{"compound": "Ni3PdPt4", "space_group": "I4/mmm", "system": "biaxially strained by +0.5% in the (110) plane", "method": "PBEsol+DMFT", "Sommerfeld constant [mJ/(mol K²)]": 51.240}
{"compound": "44.9Nb2O5·29TiO2·15.9WO3·10.1SiO2 glass", "method": "r²SCAN+rVV10", "remark": "a learned potential made the glass; the cells have voids", "phonon entropy at 300 K [k_B per atom]": 2.30, "zero-point energy (ZPE) [meV/atom]": 74.8}
{"compound": "MoPtRhW", "space_group": "Pmmm", "method": "DFT-PBEsol", "lowest q = 0 optical phonon frequency ν_opt (minus sign if imaginary) [1/cm]": 113.0, "coefficient of linear expansion at 300 K averaged over the three principal axes [ppm/°C]": 6.901, "average Grüneisen parameter at 300 K": 2.381, "isobaric heat capacity at 300 K [J/(mol K)]": 98.16, "entropy (298.15 K) [J/(mol K)]": 136.12}
{"compound": "Ti2ZnN", "space_group": "P63/mmc", "method": "PBEsol+DMFT", "Sommerfeld constant [mJ/(mol K²)]": 5.980}
{"compound": "BBa3PS7", "space_group": "Pnma", "method": "r²SCAN+rVV10", "heat capacity at constant volume (50 K) [J/(mol K)]": 94, "heat capacity at constant volume (100 K) [J/(mol K)]": 167, "heat capacity at constant volume (200 K) [J/(mol K)]": 229, "heat capacity at constant volume (298 K) [J/(mol K)]": 258, "heat capacity at constant volume (600 K) [J/(mol K)]": 286, "heat capacity at constant volume (1000 K) [J/(mol K)]": 294}
{"compound": "Ir3Ru", "space_group": "Pm-3m", "method": "PBEsol+DMFT", "Sommerfeld constant [mJ/(mol K²)]": 9.120}
{"compound": "Ni5Rh6", "space_group": "P-1", "method": "PBEsol+DMFT", "Sommerfeld constant [mJ/(mol K²)]": 67.50}
{"compound": "C3TiVW", "space_group": "P3m1", "method": "PBEsol+DMFT", "Sommerfeld constant [mJ/(mol K²)]": 7.368}
{"compound": "Hf2N3Y", "space_group": "P-3m1", "method": "r²SCAN, harmonic, at constant volume", "C_V(298 K) from r2SCAN harmonic phonons [J/(mol K)]": 119.4}
{"compound": "AgBa12Pd5", "space_group": "C2/m", "method": "r²SCAN+rVV10", "E_hull [meV/atom]": 15, "cohesive energy [eV atom⁻¹]": 3.26, "density of states at the Fermi level [per eV per atom]": 0.60, "bare Sommerfeld coefficient [mJ/(mol K²)]": 25.6, "crystal density [g/cm³]": 4.60}
{"compound": "NbSe5Te3Zr3", "space_group": "P3m1", "method": "PBEsol+DMFT", "Sommerfeld constant [mJ/(mol K²)]": 13.50}
{"compound": "MoN2Sc", "space_group": "R-3m", "method": "PBEsol+DMFT", "Sommerfeld constant [mJ/(mol K²)]": 4.096}
{"compound": "CoSF", "space_group": "P2/m", "method": "DFT-r2SCAN", "phonon entropy S_ph(50 K) [J/(mol K)]": 3.3, "phonon entropy S_ph(100 K) [J/(mol K)]": 15.6, "phonon entropy S_ph(200 K) [J/(mol K)]": 45.6, "phonon entropy S_ph(298 K) [J/(mol K)]": 69.9, "phonon entropy S_ph(600 K) [J/(mol K)]": 118.5, "phonon entropy S_ph(1000 K) [J/(mol K)]": 155.7}
{"compound": "Al3CuGe2Sc2Y", "space_group": "Amm2", "method": "DFT-r2SCAN", "E_hull [meV/atom]": 9, "cohesive energy [eV atom⁻¹]": 4.54, "density of states at the Fermi level [per eV per atom]": 0.41, "bare Sommerfeld coefficient [mJ/(mol K²)]": 8.73, "crystal density [g/cm³]": 4.81}
{"compound": "PbC4NH5S2", "space_group": "P-1", "method": "r²SCAN+rVV10", "heat capacity at constant volume (50 K) [J/(mol K)]": 40, "heat capacity at constant volume (100 K) [J/(mol K)]": 75, "heat capacity at constant volume (200 K) [J/(mol K)]": 118, "heat capacity at constant volume (298 K) [J/(mol K)]": 151, "heat capacity at constant volume (600 K) [J/(mol K)]": 218, "heat capacity at constant volume (1000 K) [J/(mol K)]": 261}
{"compound": "CuRhY2", "space_group": "P4/mmm", "method": "DFT-r2SCAN", "E_hull [meV/atom]": 40, "cohesive energy [eV atom⁻¹]": 4.94, "density of states at the Fermi level [per eV per atom]": 0.59, "bare Sommerfeld coefficient [mJ/(mol K²)]": 5.56, "crystal density [g/cm³]": 7.03}
{"compound": "Co3IrAl3Ga", "space_group": "Pmmm", "method": "PBEsol+DMFT", "Sommerfeld constant [mJ/(mol K²)]": 12.064}
{"compound": "η-Ti3N2", "space_group": "R-3m", "method": "DFT-r2SCAN", "E_hull [meV/atom]": 10, "cohesive energy [eV atom⁻¹]": 6.39, "density of states at the Fermi level [per eV per atom]": 0.35, "bare Sommerfeld coefficient [mJ/(mol K²)]": 4.05, "crystal density [g/cm³]": 5.11}
{"compound": "rhombohedral chromium(III) selenide (Cr2Se3)", "method": "DFT-r2SCAN", "phonon entropy S_ph(50 K) [J/(mol K)]": 12.5, "phonon entropy S_ph(100 K) [J/(mol K)]": 48.5, "phonon entropy S_ph(200 K) [J/(mol K)]": 113.5, "phonon entropy S_ph(298 K) [J/(mol K)]": 158.5, "phonon entropy S_ph(600 K) [J/(mol K)]": 242.5, "phonon entropy S_ph(1000 K) [J/(mol K)]": 305.5, "observed": "Cr2Se3 (γ): standard entropy 178 J/(mol K) (298.15 K, heat capacity below 60 K taken from α phase, magnetic transition subtracted, heat capacity calorimetry)"}
{"compound": "NiZn7", "space_group": "Fm-3m", "method": "PBEsol+DMFT", "Sommerfeld constant [mJ/(mol K²)]": 4.216}
{"compound": "TaNbN2", "space_group": "Cmc21", "method": "DFT-PBEsol", "lowest q = 0 optical phonon frequency ν_opt (minus sign if imaginary) [1/cm]": 187.2, "coefficient of linear expansion at 300 K averaged over the three principal axes [ppm/°C]": 4.142, "average Grüneisen parameter at 300 K": 1.523, "isobaric heat capacity at 300 K [J/(mol K)]": 73.64, "entropy (298.15 K) [J/(mol K)]": 61.92}
{"compound": "Bi2AuSe2", "space_group": "P21/m", "method": "r²SCAN+rVV10", "E_hull [meV/atom]": 108, "cohesive energy [eV atom⁻¹]": 3.05, "density of states at the Fermi level [per eV per atom]": 0.19, "bare Sommerfeld coefficient [mJ/(mol K²)]": 2.30, "crystal density [g/cm³]": 9.21, "energy of formation including the spin-orbit interaction [eV atom⁻¹]": -0.113}
{"compound": "BiGdGe26Si26", "space_group": "R3m", "method": "r²SCAN, harmonic", "zero-point vibrational energy (ZPVE) from the r2SCAN meta-GGA [meV/atom]": 46.6, "lattice vibrational entropy (r2SCAN, T = 298 K) [J/(mol K)]": 1420}
{"compound": "Au2InRh", "space_group": "I-4m2", "method": "DFT-r2SCAN", "E_hull [meV/atom]": 75, "cohesive energy [eV atom⁻¹]": 3.85, "density of states at the Fermi level [per eV per atom]": 0.30, "bare Sommerfeld coefficient [mJ/(mol K²)]": 2.84, "crystal density [g/cm³]": 14.89, "energy of formation including the spin-orbit interaction [eV atom⁻¹]": -0.192}
{"compound": "CaCu2In9", "space_group": "I41/amd", "method": "DFT-r2SCAN", "E_hull [meV/atom]": 138, "cohesive energy [eV atom⁻¹]": 2.67, "density of states at the Fermi level [per eV per atom]": 0.33, "bare Sommerfeld coefficient [mJ/(mol K²)]": 9.4, "crystal density [g/cm³]": 6.83}
{"compound": "wolframite-type gallium niobate (GaNbO4)", "method": "DFT-r2SCAN", "lowest q = 0 optical phonon frequency ν_opt (minus sign if imaginary) [1/cm]": 134.8, "coefficient of linear expansion at 300 K averaged over the three principal axes [ppm/°C]": 5.088, "average Grüneisen parameter at 300 K": 1.127, "isobaric heat capacity at 300 K [J/(mol K)]": 111.18, "entropy (298.15 K) [J/(mol K)]": 99.12}
{"compound": "Ca4Co", "space_group": "Pm-3m", "method": "PBEsol+DMFT", "Sommerfeld constant [mJ/(mol K²)]": 13.085}
{"compound": "Ca3Ge4Mg4", "space_group": "Immm", "method": "DFT-r2SCAN", "E_hull [meV/atom]": 19, "cohesive energy [eV atom⁻¹]": 3.18, "density of states at the Fermi level [per eV per atom]": 0.11, "bare Sommerfeld coefficient [mJ/(mol K²)]": 2.9, "crystal density [g/cm³]": 3.43}
{"compound": "HfRhSc2", "space_group": "Cmcm", "method": "DFT-r2SCAN", "E_hull [meV/atom]": 73, "cohesive energy [eV atom⁻¹]": 5.44, "density of states at the Fermi level [per eV per atom]": 0.88, "bare Sommerfeld coefficient [mJ/(mol K²)]": 8.32, "crystal density [g/cm³]": 7.42, "energy of formation including the spin-orbit interaction [eV atom⁻¹]": -0.481}
{"compound": "Sc5PdIn4", "space_group": "P4/mmm", "method": "DFT-r2SCAN", "E_hull [meV/atom]": 31, "cohesive energy [eV atom⁻¹]": 4.00, "density of states at the Fermi level [per eV per atom]": 0.58, "bare Sommerfeld coefficient [mJ/(mol K²)]": 13.7, "crystal density [g/cm³]": 6.11}
{"compound": "CoFeMn6", "space_group": "P4/mmm", "method": "DFT-r2SCAN", "heat capacity at constant volume (50 K) [J/(mol K)]": 31.2, "heat capacity at constant volume (100 K) [J/(mol K)]": 107.2, "heat capacity at constant volume (200 K) [J/(mol K)]": 168.0, "heat capacity at constant volume (298 K) [J/(mol K)]": 184.0, "heat capacity at constant volume (600 K) [J/(mol K)]": 196.0, "heat capacity at constant volume (1000 K) [J/(mol K)]": 198.4}
{"compound": "Al3Ca2Si", "space_group": "R-3m", "method": "DFT-r2SCAN", "E_hull [meV/atom]": 33, "cohesive energy [eV atom⁻¹]": 3.64, "density of states at the Fermi level [per eV per atom]": 0.38, "bare Sommerfeld coefficient [mJ/(mol K²)]": 5.46, "crystal density [g/cm³]": 2.60}